Ba3Ta2O8 (R-3m) by hybrid DFT (HSE06) → unit-cell volume (hexagonal axes) 686.8 Å³, number of formula units Z 3
GaO (F-43m) by SevenNet-l3i5 (machine-learned potential) → unit-cell volume 110.2 Å³, number of atoms in the cell 8, volume per atom 13.78 Å³